| formula | symmetry | functional | result |
|---|---|---|---|
| FeCoIr$_{3}$ | No. 160 | r²SCAN + spin-orbit coupling | iron orbital moment m$_{orb}$ for S ∥ c 0.083 Bohr magnetons |
| Mn6CoRu | Cmmm | r²SCAN + spin-orbit coupling | Co orbital moment for magnetization along the a axis 0.050 Bohr magnetons; μ$_{orb}$ of Co (spins ∥ b) 0.047 Bohr magnetons |
| FeRu$_{2}$Al$_{3}$ | No. 123 | r²SCAN + spin-orbit coupling | iron orbital moment m$_{orb}$ for S ∥ c 0.040 Bohr magnetons; ruthenium orbital moment m$_{orb}$ for S ∥ c 0.005 Bohr magnetons |
| NbVSn$_{4}$ | No. 140 | r²SCAN + spin-orbit coupling | vanadium orbital moment m$_{orb}$ for S ∥ c -0.023 Bohr magnetons; Nb orbital moment for magnetization along the a axis -0.031 Bohr magnetons; V orbital moment for magnetization along the a axis -0.030 Bohr magnetons |
| MnGe3I8 | R-3m | r²SCAN + spin-orbit coupling | orbital magnetic moment of manganese with spins along [110] 0.020 Bohr magnetons; orbital magnetic moment of manganese with spins along [3 $\bar{3}$ $\bar{2}$] 0.020 Bohr magnetons |
| Co$_{2}$ZrGe | No. 225 | r²SCAN + spin-orbit coupling | Co orbital moment for magnetization along the a axis 0.035 Bohr magnetons; Zr orbital moment for magnetization along the a axis -0.006 Bohr magnetons |
| Nb2Mn3Si | P63/mmc | r²SCAN + spin-orbit coupling | niobium orbital moment m$_{orb}$ for S ∥ c -0.004 Bohr magnetons; Nb orbital moment for magnetization along the a axis -0.004 Bohr magnetons |
| PdVSe$_{4}$ | No. 8 | r²SCAN + spin-orbit coupling | μ$_{orb}$ of V (spins ∥ b) -0.020 Bohr magnetons |
| VFeCu | No. 63 | r²SCAN + spin-orbit coupling | μ$_{orb}$ of V (spins ∥ b) -0.023 Bohr magnetons; V orbital moment for magnetization along the a axis -0.025 Bohr magnetons |
| FeRu3 | Pmm2 | r²SCAN + spin-orbit coupling | iron orbital moment m$_{orb}$ for S ∥ c 0.055 Bohr magnetons |
| Ni4Cu | I4/m | r²SCAN + spin-orbit coupling | nickel orbital moment m$_{orb}$ for S ∥ c 0.047 Bohr magnetons; Ni orbital moment for magnetization along the a axis 0.046 Bohr magnetons |
| YMnC2 | P63/mmc | r²SCAN + spin-orbit coupling | yttrium orbital moment m$_{orb}$ for S ∥ c 0.000 Bohr magnetons; Y orbital moment for magnetization along the a axis -0.002 Bohr magnetons |